Calculated properties

1. La3Ge7 (Cmmm, #65): r²SCAN ρλ figure of merit along the worst transport axis 41.9 ×10⁻¹⁶ Ω m²
2. MnFeAl2 (Cmmm, #65): r²SCAN ρλ figure of merit along the worst transport axis 23.1 ×10⁻¹⁶ Ω m²
3. BaPtAu11 (C2/m, #12): r²SCAN ρλ figure of merit along the worst transport axis 28.2 ×10⁻¹⁶ Ω m²
4. BaY2Zn3 (P4/mmm, #123): r²SCAN ρλ figure of merit along the worst transport axis 27.6 ×10⁻¹⁶ Ω m²